Calculated properties

- BaSe2S in P-42_1m: mBEEF cell volume V (Z = 2) 236.4 Å³
- CdSiP2 in I-42d: N12 unit cell volume 328.0 Å³, number of atoms in the cell 16
- LuWO4 in Cmmm: DFT-PBEsol volume of the unit cell (12 atoms) 149.2 Å³
- Ag2CdSnS4 in Pm: PET-OMat-S (machine-learned potential) cell volume V (8 atoms) 204.5 Å³, volume per atom 25.56 Å³